{"formula": "Ag₂Al₂SSe₃", "sg": "C2, no. 5", "xc": "r²SCAN+rVV10", "formation energy per atom [eV atom⁻¹]": -0.77}